Computed values

With PBEsol, we obtain for Y2BiSbSe6 in Pm a formation energy per atom of -1.07 eV per atom. Calculations on LiK$_{2}$AsO$_{4}$ in Pbca with r²SCAN yield a formation energy per atom of -1.90 eV per atom.